When AlInPd4 (#11) is calculated with r²SCAN+rVV10, the ρ is 10.28 g/cm^3, the energy above the convex hull of competing phases is 15 meV per atom, the E_coh per atom is 4.72 eV atom⁻¹ and the density of states at the Fermi level is 0.39 per eV per atom. When TlInCd2F4Cl2 (I4mm) (at 1 GPa) is calculated with HSE06, the calculated direct band gap is 3.342 eV. We ran r²SCAN+U on Fe2O(BO3) (P21/c) and found that its electron DOS effective mass is 38 m₀, its conduction-band effective DOS at 300 K is 6e+21 cm^-3, its CB1–CB2 separation within the CBM spin channel is 0.00 eV, its DOS effective mass m*_DOS (holes) is 24 m₀, its Nv at 300 K is 2.9e+21 cm^-3 and its VB1–VB2 splitting in the spin channel of the VBM is 0.00 eV. We ran r2SCAN on Sn2Ag2Ca (#12) and found that its real permittivity ε′ at 633 nm is 1.1 and its imaginary part of the dielectric constant at a wavelength of 633 nm is 12.